Computed values

Sc2Rh5GeSi2 (P4/mbm) by DFT (r2SCAN) -> E_form -0.96 eV/atom
Sr2MnInS5 (Cmc21) by DFT (r2SCAN) -> maximum sphere-projected spin moment 3.83 μB, energy of the lowest competing magnetic order relative to the lowest altermagnetic order -12 meV per magnetic atom